Calculated properties

compound & symmetry & case & method & remark & result \\
\hline
non-crystalline hafnium titanium tantalum oxide (Ti/(Hf+Ti+Ta) = 0.31, Ta/(Hf+Ti+Ta) = 0.27) & - & - & r2SCAN+rVV10 & a learned potential made the glass & c_v (harmonic, 100 K) 0.135 kJ/(kg K); c_v (harmonic, 150 K) 0.205 kJ/(kg K); c_v (harmonic, 200 K) 0.261 kJ/(kg K); c_v (harmonic, 250 K) 0.304 kJ/(kg K); c_v (harmonic, 300 K) 0.335 kJ/(kg K); c_v (harmonic, 400 K) 0.376 kJ/(kg K) \\
TmAgSi & P-62m & (10-10) surface, ending in half a plane of TmAgSi over Ag & DFT-r2SCAN & - & electron work function 3.73 eV \\
Sb2Se2S & R3m, #160 & - & r2SCAN+rVV10 & - & modulus of rigidity 21.5 GPa; modulus of elasticity in tension 53.8 GPa; Poisson's ratio σ 0.25; volumetric mass density 5.49 g/cm³; bulk modulus (K) 32.3 GPa; universal anisotropy index A^U 1.4 \\
WC-type ZrTe & - & - & MS2 & - & density of states N(E) averaged over approximately E_F ± 0.4 eV 0.257 states/eV per atom \\
Mn2P4O13 & C2221, #20 & - & r2SCAN+U & - & formation energy relative to the convex hull 40 meV atom⁻¹; volumetric mass density 3.27 g/cm³ \\
ThCr2Si2-type KNi2Se2 & - & - & DFT-r2SCAN & - & relative change in magnetic moment per unit volumetric strain, (dM/M)/(dV/V) 0.95; bulk modulus (K) 42.4 GPa \\
I-42d CuInTe2(110) on F-43m AlSb(110) & - & - & r2SCAN+rVV10 with HSE06 band edges & this method missed its lab check & CBO (CuInTe2 relative to AlSb) -0.69 eV \\
CoGa2S4 & I-42m, #121 & - & DFT-r2SCAN & - & Curie–Weiss temperature -57 K \\
amorphous Zr67Si33 oxide & - & - & r2SCAN+rVV10 & a learned potential made the glass & average Z*(O) -2.25 e; average Z*(Si) 3.55 e; average Z*(Zr) 4.96 e \\
a-Fe-B-Ta (24 at.% B and 10 at.% Ta, balance Fe) & - & - & DFT-r2SCAN & a learned potential made the glass & specific mass 8.76 g/cm³ \\
Mg3Cu2Zn2P4 & P-3m1, #164 & - & HSE06 + spin-orbit coupling & - & thermopower S (undoped, a direction, 300 K) 70 μV/K; thermopower S (undoped, a direction, 600 K) 63 μV/K; thermopower S (undoped, a direction, 900 K) 57 μV/K; intrinsic c-axis thermopower at 300 K -435 μV/K; intrinsic c-axis thermopower at 600 K -340 μV/K; intrinsic c-axis thermopower at 900 K -312 μV/K \\
MgSc2O4 & Imma, #74 & - & DD-RSH-CAM & - & theoretical E_g 7.93 eV \\
YCu3O3 & Pccn, #56 & - & DFT-r2SCAN & - & ΔE_f -1.67 eV per atom \\
SrAg2V4O12 & P4/nbm, #125 & Va_V^{0}, V-rich & DFT-r2SCAN & - & defect formation energy without geometry optimisation 15.62 eV; change in total magnetic moment 1 μB \\
SmPd2Ge & Pnma & - & DFT-r2SCAN & - & ε_1 at 633 nm 1.5; absorptive part ε_2 of the complex permittivity for 633 nm light 24 \\
Fr2Tl3Cl5 & C2/m, #12 & - & r2SCAN+rVV10 shifted to the HSE06 gap & - & long-wavelength refractive index 1.86; optical dielectric constant 3.48; refractive index at 589 nm 1.92; birefringence in the long-wavelength limit 0.047; birefringence at 589 nm 0.053; Abbe number 22 \\